{"formula": "monoclinic Hf1 O6 Sr2 Ti1", "sg": "P2_1/c, no. 14", "xc": "r2SCAN meta-GGA", "magnetic moment [μB per formula unit]": 0.00}
{"formula": "trigonal As3 Ca1 Co1 Fe1 Ti1 W1", "sg": "P3m1, no. 156", "xc": "r2SCAN meta-GGA", "magnetic moment per formula unit [μB]": 0.00}
{"formula": "hexagonal N5 Sc4 Ti3", "sg": "P6_3/mmc, no. 194", "xc": "r2SCAN meta-GGA", "magnetic moment [μB per formula unit]": 0.00}
{"formula": "cubic TbS (terbium monosulfide)", "sg": "Pm-3m, no. 221", "xc": "r2SCAN meta-GGA", "remark": "4f moments left out", "net magnetic moment [μB/formula unit]": 0.55}